DFT results

compound  space group  case  theory  result
V2MgS4  C2/m, #12  in the unit cell of MgV2Se4  PBEsol+DMFT  electronic heat capacity coefficient γ 34.881 mJ/(mol K²)
Ag2PSe4  Cmcm, #63  -  r²SCAN  isochoric heat capacity (50 K) 86.8 J/(mol K); isochoric heat capacity (100 K) 128.1 J/(mol K); isochoric heat capacity (200 K) 156.1 J/(mol K); isochoric heat capacity (298 K) 165.2 J/(mol K); isochoric heat capacity (600 K) 172.2 J/(mol K); isochoric heat capacity (1000 K) 173.6 J/(mol K)